compound & space group & system & method & surface ionization energy [eV] \\
\hline
Mg$_{3}$SSe$_{2}$ & Cc & (010)-oriented surface, outermost layer Mg$_{2}$SeS, subsurface Mg$_{2}$Se$_{2}$, from the bulk band edges & HSE & 6.83 \\